First-principles data

With r2SCAN, we obtain for trigonal sodium hexafluorostannate (Na2SnF6) (#162) a me* of 0.66 m_0.
With r2SCAN+rVV10, we obtain for Ga2InAsS3 (Cm) a me* of 0.16 m_0.
With r2SCAN+rVV10, we obtain for rhombohedral KTlSn2Br6 (#146) a me* of 1.30 m_0.
Calculations on rhombohedral Ti2Pt2GePb (#160) with PBEsol yield a me* of 0.67 m_0.
With GLLB-SC, we obtain for Hg3Zn5S7Se (P3m1) a me* of 0.13 m_0.
Calculations on cubic calcium metasilicate perovskite (#221) (P = 9 GPa) with LDA yield a me* of 0.53 m_0.
With r2SCAN+rVV10, we obtain for CsAgH2Cl4 (I222) a me* of 0.50 m_0.
Calculations on Fr2MgFe(CN)6 (Fm-3m) with r2SCAN yield a me* of 2.60 m_0.
With r2SCAN+rVV10, we obtain for triclinic C26H16N4O4 (#2) a me* of 2.80 m_0.
With r2SCAN+U, we obtain for monoclinic nickel metavanadate (NiV2O6) (#15) a me* of 7.10 m_0.
Calculations on Ag3AlGa2S6 (P31c) with PBEsol yield a me* of 0.34 m_0.
Calculations on trigonal CsYCdCl6 (#149) with r2SCAN+rVV10 yield a me* of 0.90 m_0.
Calculations on RbCrMo2O8 (P-3m1) with r2SCAN+U yield a me* of 2.30 m_0.
Calculations on AuIrF6 (P-1) with r2SCAN+rVV10 yield a me* of 4.90 m_0.
Calculations on Cs2Mn3S4 (C222) with r2SCAN+rVV10 yield a me* of 1.80 m_0.
With PBEsol, we obtain for tetragonal yttrium fluoroselenide (YSeF) (#129) a me* of 0.66 m_0.
With r2SCAN+rVV10, we obtain for monoclinic Nd2Br5 (#11) a me* of 1.80 m_0.
With r2SCAN+U, we obtain for monoclinic Ba4CaU3O12 (#12) a me* of 4.20 m_0.
Calculations on tetragonal Al4P2BiSb (#115) with PBEsol (remark: doubtful: the gap is so narrow that the bands may be inverted) yield a me* of 0.25 m_0.
Calculations on trigonal NaCoZnH6 (#149) with r2SCAN yield a me* of 0.94 m_0.
With rSCAN, we obtain for tetragonal CuAlSiTe4 (#82) a me* of 0.56 m_0.
Calculations on CsLiSe (P-6m2) with LDA yield a me* of 0.28 m_0.
Calculations on monoclinic Mg4CdHgZn2Se8 (#6) with N12 yield a me* of 0.12 m_0.
With HSE06+D3, we obtain for an isolated sheet of monoclinic InSbS (#8) (thickness 1 layer) a me* of 0.65 m_0.